compound	symmetry	method	remark	result
ZrMoN2	P-3m1	r2SCAN+D3(BJ)	-	volume of the unit cell (Z = 1) 43.83 Å³
Mg2Pb3SSe4	R3m	DFT-HSE06	-	volume of the unit cell (hexagonal axes) 977.4 Å³; number of formula units Z 3; volume per atom 32.58 Å³
gamma-Nb4N3	I4/mmm	GAM	-	volume of the unit cell 167.6 Å³; number of atoms in the cell 14
Sr3Mg2Au4Ga2	P-3m1	DFT-r2SCAN	-	volume of the unit cell (11 atoms) 281.5 Å³
NbRuMo	P3m1	MACE-MPA-0 (machine-learned potential)	-	volume of the unit cell 47.95 Å³; number of formula units Z 1
CsKNb2O6	R3m	DFT-PBEsol	-	volume of the unit cell (hexagonal axes) 413.1 Å³; number of formula units Z 3
B5PS4	P3m1	DFT-HSE06	-	volume of the unit cell (10 atoms) 148.5 Å³
HfCuGeSi	P4/nmm	r2SCAN+SOC	-	volume of the unit cell 124.8 Å³; number of atoms in the cell 8
PtWCl6	P-1	r2SCAN+rVV10	-	volume of the unit cell 382.1 Å³; number of formula units Z 2
AgCuCdGeSe2S2	C2	r2SCAN+rVV10	-	volume of the unit cell (16 atoms) 361.0 Å³
Eu2ZnGe2OS6	P-421m	DFT-PBE	-	volume of the unit cell (Z = 2) 550.6 Å³
Nb5V2Mo4	C2/m	DFT-r2SCAN	-	volume of the unit cell 356.6 Å³; number of atoms in the cell 22
C10H3Br2Cl2IN2	P1	SevenNet-0+D3(BJ) (machine-learned potential)	-	volume of the unit cell 667.9 Å³; number of formula units Z 2
RaSr7Al12O24Se2	R3m	DFT-r2SCAN	-	volume of the unit cell (hexagonal axes) 2456 Å³; number of atoms in the cell 138
V4Pt5Pd	P4/mmm	DFT-PBEsol	-	volume of the unit cell (10 atoms) 139.6 Å³; volume per atom 13.96 Å³
Y3Cu5	Cmcm	DFT-r2SCAN	-	volume of the unit cell (Z = 4) 600.0 Å³; volume per atom 18.75 Å³
β-Pd3Mg	Pm-3m	DFT-PBE	-	volume of the unit cell (Z = 1) 62.50 Å³
VAu5BeSb3	Cm	r2SCAN+rVV10	-	volume of the unit cell 3155 Å³; number of formula units Z 16; volume per atom 19.72 Å³
LiFeCl4	Cmmm	DFT-r2SCAN	doubtful: it relaxed to a cell whose proportions differ from the given one's by over 8%	volume of the unit cell 255.2 Å³; number of formula units Z 2; volume per atom 21.27 Å³
Sn4Cd4SeSTe6	P-1	DFT-PBEsol	-	volume of the unit cell 438.4 Å³; number of formula units Z 1
manganese(III) fluoride	Fmmm	r2SCAN+U	-	volume of the unit cell (Z = 16) 973.4 Å³
CsKO2	C2/c	DFT-r2SCAN	-	volume of the unit cell 364.6 Å³; number of formula units Z 4
Mn3Fe3C	Fd-3m	DFT-PBE	-	volume of the unit cell (Z = 16) 1210 Å³
Hf2Zr2NbN5	I4/mmm	DFT-r2SCAN	-	volume of the unit cell (Z = 2) 231.6 Å³
MgAgS2O6	C2/m	rMS-RPBEl	-	volume of the unit cell (20 atoms) 285.3 Å³
Li2CuAsS4	I-4	DFT-r2SCAN	-	volume of the unit cell 313.3 Å³; number of atoms in the cell 16
AuPd2Al4	Cmmm	DFT-r2SCAN	-	volume of the unit cell 222.5 Å³; number of atoms in the cell 14
Ta2WCu	Fm-3m	DFT-r2SCAN	-	volume of the unit cell (16 atoms) 257.4 Å³; volume per atom 16.09 Å³
Sr2MnO3	Immm	DFT-PBEsol	-	volume of the unit cell 170.6 Å³; number of formula units Z 2
Fe5Al3	Im-3m	DFT (LDA)	-	volume of the unit cell 173.0 Å³; number of formula units Z 2; volume per atom 10.81 Å³
TlCaIn2Br5	Cmc21	r2SCAN+rVV10	-	volume of the unit cell (Z = 4) 1275 Å³
PbIn2SnO6	R-3	SevenNet-0 (machine-learned potential)	-	volume of the unit cell (hexagonal axes) 491.7 Å³; number of formula units Z 3